We ran PBEsol on Mg4Ag3PdSb4 in P-43m, no. 215 and found that its mean coefficient of linear thermal expansion at T = 300 K is 15.05 ×10⁻⁶ K⁻¹, its Grüneisen parameter at 300 K is 1.799, its C_p at 300 K is 295.2 J/(mol K) and its S(298.15 K) is 451.4 J/(mol K). We ran PBEsol on MgTi3B8 in P6/mmm and found that its mean coefficient of linear thermal expansion at T = 300 K is 5.309 ×10⁻⁶ K⁻¹, its Grüneisen parameter at 300 K is 1.284, its C_p at 300 K is 178.8 J/(mol K) and its S(298.15 K) is 114.61 J/(mol K). We ran PET-OMAD-S (machine-learned potential) on KNa3Mg4Sb4 in I4mm, no. 107 and found that its mean coefficient of linear thermal expansion at T = 300 K is 28.32 ×10⁻⁶ K⁻¹, its Grüneisen parameter at 300 K is 1.548, its C_p at 300 K is 297.8 J/(mol K) and its S(298.15 K) is 469.1 J/(mol K). When Pd in Fm-3m is calculated with PBEsol, the mean coefficient of linear thermal expansion at T = 300 K is 10.39 ×10⁻⁶ K⁻¹, the Grüneisen parameter at 300 K is 2.216, the C_p at 300 K is 25.61 J/(mol K) and the S(298.15 K) is 36.08 J/(mol K). Measurements on it find a linear thermal expansion coefficient of 11.9 10⁻⁶/K (273 to 373 K), a Grüneisen parameter of 2.18 (at normal volume (V/V0 = 1)), a heat capacity of 25.8 J/(mol K) (273 to 373 K, mean, 99.5% commercial purity) and a standard entropy of 37.82 J/(mol K) (298 K).